| Compound | Space group | Method | Result |
|---|---|---|---|
| mercury(I) nitrate | P2<sub>1</sub>, No. 4 | HSE06+D3 | conventional cell volume 622.0 Å³; number of formula units Z 8 |
| Cu<sub>2</sub>Ru | Cmcm, No. 63 | DFT-r2SCAN | volume of the conventional unit cell 148.9 Å³; number of atoms in the cell 12 |
| CuTe<sub>2</sub>S | Cm, No. 8 | DFT-r2SCAN | volume of the unit cell (Z = 2) 196.7 Å³ |
| RaBaNH | R-3m | r2SCAN+rVV10 | unit-cell volume (hexagonal axes, Z = 6) 577.2 Å³ |
| AlAgNb4C2 | P-6m2, #187 | DFT-PBEsol | unit cell volume (Z = 1) 116.6 Å³ |
| CrAg<sub>3</sub>F<sub>6</sub> | R-3c, No. 167 | r2SCAN+U | conventional cell volume (hexagonal axes) 870.6 Å³; number of atoms in the cell 60 |
| Ag<sub>2</sub>SiSeTe<sub>2</sub> | Cmc2<sub>1</sub>, No. 36 | PET-OMAD-S (machine-learned potential) | unit cell volume 659.8 Å³; number of formula units Z 4; volume per atom 27.49 Å³ |
| V<sub>3</sub>TaGe<sub>2</sub>C<sub>2</sub> | P3m1, No. 156 | r2SCAN+SOC | unit-cell volume 99.00 Å³; number of formula units Z 1 |
| Nb<sub>2</sub>Mn<sub>2</sub>Mg<sub>2</sub>O<sub>9</sub> | P-3c1, No. 165 | PBE+U | cell volume 350.4 Å³; number of formula units Z 2; volume per atom 11.68 Å³ |
| FeSbSe | P2<sub>1</sub>/c, No. 14 | optB88-vdW | unit cell volume (12 atoms) 221.4 Å³ |
| NaMgScF6 | R3 | r2SCAN+U | unit-cell volume (hexagonal axes, 27 atoms) 356.4 Å³ |
| NiCu<sub>3</sub>TeSe<sub>3</sub> | R3m, No. 160 | AM05 | unit cell volume (hexagonal axes, Z = 3) 483.4 Å³ |
| TaMo2 | P63/mmc | DFT-PBEsol | cell volume V 200.0 Å³; number of formula units Z 4 |
| LiGa2PN4 | I-4 | DFT-HSE06 | unit cell volume 161.9 Å³; number of formula units Z 2 |
| ordered Sn<sub>0.2</sub>Si<sub>0.8</sub> | I-4m2, No. 119 | GFN1-xTB (tight binding) | unit cell volume (20 atoms) 473.6 Å³ |
| Ti4Ni2O | Fd-3m | vdW-DF-cx | volume of the conventional unit cell (112 atoms) 1406 Å³ |
| Ge<sub>3</sub>SiO<sub>8</sub> | C2/m, No. 12 | SevenNet-l3i5+D3(BJ) (machine-learned potential) | cell volume V 218.1 Å³; number of formula units Z 2 |
| Co<sub>6</sub>GeSi | P4/mmm, No. 123 | DFT-r2SCAN | cell volume 87.92 Å³; number of formula units Z 1 |
| Cd<sub>4</sub>MgTe<sub>5</sub> | R3m, No. 160 | r2SCAN+rVV10 | cell volume (hexagonal axes) 1031 Å³; number of formula units Z 3 |
| Ni<sub>2</sub>GeP<sub>5</sub> | C2/m, No. 12 | DFT-r2SCAN | cell volume V 487.4 Å³; number of atoms in the cell 32 |
| Sn<sub>4</sub>PdNiRu<sub>2</sub>Ta<sub>4</sub> | I-4, No. 82 | DFT-r2SCAN | conventional cell volume (24 atoms) 460.6 Å³ |
| Nb<sub>2</sub>CIn MAX phase | - | DFT-PBE | volume of the unit cell (Z = 2) 128.9 Å³ |
| hcp columbium | P6<sub>3</sub>/mmc, No. 194 | DFT-PBEsol | unit-cell volume 35.97 Å³; number of atoms in the cell 2 |
| AlAgCu<sub>4</sub>Co<sub>2</sub> | Pmm2, No. 25 | MACE-MPA-0 (machine-learned potential) | unit cell volume (Z = 1) 100.9 Å³; volume per atom 12.61 Å³ |
| ZrVGe | I4/mmm | DFT-PBEsol | cell volume 197.4 Å³; number of formula units Z 4; volume per atom 16.45 Å³ |
| Al<sub>4</sub>Cu<sub>3</sub>La<sub>2</sub>Mg | P-4m2, No. 115 | DFT-PBEsol | cell volume (Z = 1) 193.9 Å³; volume per atom 19.39 Å³ |
| SnAg<sub>2</sub> | Cmcm, No. 63 | DFT-r2SCAN | unit cell volume (Z = 4) 241.5 Å³; volume per atom 20.13 Å³ |
| Cr<sub>3</sub>AlZn<sub>2</sub>O<sub>8</sub> | R-3m, No. 166 | DFT-r2SCAN | volume of the unit cell (hexagonal axes, 42 atoms) 422.5 Å³ |
| ZrHfSe<sub>2</sub>S<sub>2</sub> | P2/m, No. 10 | r2SCAN+rVV10 | unit cell volume 144.4 Å³; number of formula units Z 1 |
| ordered InSb<sub>0.5</sub>As<sub>0.5</sub> | P-4m2, No. 115 | SevenNet-l3i5 (machine-learned potential) | volume of the conventional unit cell 131.9 Å³; number of atoms in the cell 4 |
| MgCl6 | C2/m | r2SCAN+rVV10 | cell volume 343.8 Å³; number of atoms in the cell 14 |
| ordered AgAl<sub>0.5</sub>Ga<sub>0.5</sub>STe | P1, No. 1 | BEEF-vdW | unit-cell volume (8 atoms) 215.7 Å³ |